First-principles data

crystal & symmetry & case & theory & harmonic heat capacity at 298 K by r2SCAN [J/(mol K)] & measured \\
\hline
Sc2Pd4SnGe & No. 123 & - & r²SCAN, harmonic, at constant volume & 192.0 & - \\
Fe6GaAl & No. 65 & - & r²SCAN, harmonic, at constant volume & 180.0 & - \\
Li3BiS3 & No. 148 & - & r²SCAN, harmonic, at constant volume & 155.4 & - \\
cotunnite-type CaH2 & - & - & r²SCAN, harmonic, at constant volume & 37.8 & heat capacity = 41 J/(mol K) (298.15 K) \\
Be2PoTe & No. 33 & - & r²SCAN, harmonic, at constant volume & 84.0 & - \\
GeSe & No. 63 & - & r²SCAN+D4, harmonic, at constant volume & 46.6 & GeSe (Pnma): heat capacity = 11.949 cal/(mol K) (298 K) \\
gittinsite (CaZrSi2O7) & - & element: Ca & r²SCAN, harmonic, at constant volume & 185 & - \\
CsLaTe2 & C2/m & - & r²SCAN+rVV10, harmonic, at constant volume & 98.4 & - \\
WMo & No. 227 & - & r²SCAN, harmonic, at constant volume & 46.6 & - \\
CuAl2-type FeSn2 & - & - & r²SCAN, harmonic, at constant volume & 72.0 & - \\
YNiGe3 & No. 65 & - & r²SCAN, harmonic, at constant volume & 117.0 & - \\
VAlB & No. 63 & - & r²SCAN, harmonic, at constant volume & 54.6 & - \\
BiCu3O6 & Cmmm & - & r²SCAN, harmonic, at constant volume & 200 & - \\
Si2Te & No. 63 & - & r²SCAN+D4, harmonic, at constant volume & 64.2 & - \\
CaZn & Pm-3m & - & r²SCAN, harmonic, at constant volume & 48.2 & - \\
WGaB & Cmcm & - & r²SCAN, harmonic, at constant volume & 60.9 & - \\